| formula | space group | system | functional | remark | result |
|---|---|---|---|---|---|
| NbVO5 | No. 62 | - | DFT (r2SCAN) | - | compression modulus 115 GPa |
| ordered Hg0.75Cd0.25S | No. 31 | mercury antisite on the cadmium site (Hg_Cd), Δμ at the growth limit of lowest defect ΔHf | r2SCAN+rVV10 with HSE06 band edges | - | formation energy for EF in the middle of the band gap 0.07 eV |
| rhombohedral GST124 | - | tellurium vacancy (V_Te), Wyckoff position 6c at (0, 0, 0.13), growth conditions giving the defect its lowest formation energy | r2SCAN+rVV10 with HSE06 band edges | further charges may be stable | formation energy for EF in the middle of the band gap 1.57 eV |
| NaTl3Th2Se6 | C2/m | - | r2SCAN+rVV10 | - | hull distance 42 meV atom⁻¹; atomization energy per atom 4.44 eV atom⁻¹; density 7.16 g/cc; formation energy with SOC -1.309 eV atom⁻¹ |
| cesium guanidinate | No. 62 | hole transport | r2SCAN with spin–orbit coupling | - | Seebeck coefficient at 600 K and a carrier concentration of 1e+18 cm⁻³ 734 μV/K; Seebeck coefficient at 600 K and a carrier concentration of 1e+19 cm⁻³ 536 μV/K; Seebeck coefficient at 600 K and a carrier concentration of 1e+20 cm⁻³ 339 μV/K; Seebeck coefficient at 600 K and a carrier concentration of 1e+21 cm⁻³ 149 μV/K |
| PtAg6Au5 | Immm | - | DFT (r2SCAN) | - | Fermi-level DOS including spin-orbit effects 0.24 per eV per atom |
| MgNiNpO6 | No. 15 | - | r2SCAN+U shifted to the HSE06 gap | - | n(0) 2.43; optical dielectric constant 5.89; n(589 nm) 2.67; zero-frequency electronic birefringence Δn(0) 0.401; birefringence at 589 nm 0.527; optical absorption edge at 1 μm⁻¹ (direct transitions only) 2.42 eV |
| Pd4Pt3Au2 | No. 12 | - | DFT (r2SCAN) | - | mean Pd Bader volume 14.6 Å3; mean Pt Bader volume 16.8 Å3; mean Au Bader volume 16.1 Å3 |